{"formula": "TlN2F", "sg": "No. 8", "xc": "r2SCAN+rVV10", "unit cell volume [Å³]": 175.8, "number of atoms in the cell": 8}
{"formula": "Pd4AgO8", "sg": "C2/m", "xc": "MACE-MPA-0 (machine-learned potential)", "unit cell volume (26 atoms) [Å³]": 371.3}
{"formula": "Ba2SmInTe5", "sg": "No. 36", "xc": "HSEsol", "cell volume V (36 atoms) [Å³]": 1285}
{"formula": "U2Mn", "sg": "No. 191", "xc": "PET-OMat-S (machine-learned potential)", "volume of the conventional unit cell (3 atoms) [Å³]": 49.49}
{"formula": "SnI4", "sg": "No. 13", "xc": "PET-OMat-S+D3(BJ) (machine-learned potential)", "volume of the unit cell [Å³]": 392.6, "number of atoms in the cell": 10}
{"formula": "ScMgZrAl", "sg": "No. 216", "xc": "DFT-r2SCAN", "cell volume [Å³]": 325.9, "number of formula units Z": 4}
{"formula": "LaScAl2O6", "sg": "No. 164", "xc": "DFT-PBE", "conventional cell volume [Å³]": 121.2, "number of formula units Z": 1}
{"formula": "SnGeO4", "sg": "No. 152", "xc": "DFT-r2SCAN", "unit cell volume [Å³]": 271.1, "number of formula units Z": 3}
{"formula": "Sc4AsS2", "sg": "No. 63", "xc": "MACE-MPA-0 (machine-learned potential)", "cell volume (28 atoms) [Å³]": 540.1}
{"formula": "RbMnGaF6", "sg": "No. 74", "xc": "PBE+U", "unit-cell volume [Å³]": 596.5, "number of atoms in the cell": 36}
{"formula": "W2B", "sg": "No. 140", "xc": "SevenNet-l3i5 (machine-learned potential)", "unit cell volume (12 atoms) [Å³]": 149.9}
{"formula": "Sn2BiSbSe4S", "sg": "Cm", "xc": "DFT-PBEsol", "conventional cell volume (Z = 2) [Å³]": 495.8}
{"formula": "Y2CuAg", "sg": "No. 38", "xc": "DFT-r2SCAN", "volume of the conventional unit cell (Z = 2) [Å³]": 185.6, "volume per atom [Å³]": 23.20}
{"formula": "delafossite LaCuO2", "sg": "R-3m", "xc": "DFT-r2SCAN", "unit cell volume (hexagonal axes, 12 atoms) [Å³]": 217.0}
{"formula": "GeSb2Se2Te2", "sg": "No. 119", "xc": "WC", "unit cell volume [Å³]": 407.2, "number of atoms in the cell": 14}
{"formula": "GaAl4P4Sb", "sg": "No. 160", "xc": "DFT (LDA)", "unit-cell volume (hexagonal axes) [Å³]": 643.3, "number of formula units Z": 3}